DFT results

GdNbO4(010) on top of Ta2O5(111) by r2SCAN+rVV10 with HSE06 band edges (remark: 4f levels left out) -> valence offset (film less substrate) -0.11 eV, conduction offset (film less substrate) 0.39 eV